Computed values

When RuCu3O5 (#14) is calculated with DFT (r2SCAN), the total spin moment per formula unit is 0.00 μB.
When Y2W2O9 (P21/c) is calculated with hybrid DFT (HSE06), the total spin moment per formula unit is 0.00 μB.